DFT results

When Pd2InAl (space group P4/mmm) is calculated with TPSS, the density of states within about 0.2 eV of the Fermi level is 0.326 states/eV per atom and the mean Fermi velocity is 8.738 10⁵ m/s. When HfTaSnS₆ (space group P3m1, trigonal) is calculated with r2SCAN+D3(BJ), the density of states within about 0.2 eV of the Fermi level is 0.249 states/eV per atom. When LaZrN2 (space group R-3m) is calculated with r2SCAN+D3(BJ)+SOC, the density of states within about 0.2 eV of the Fermi level is 0.261 states/eV per atom and the mean Fermi velocity is 7.442 10⁵ m/s. We ran DFT (r2SCAN) on FeAgO4 (space group I-4) and found that its density of states within about 0.2 eV of the Fermi level is 0.348 states/eV per atom and its largest spin moment on one atom is 1.101 μB.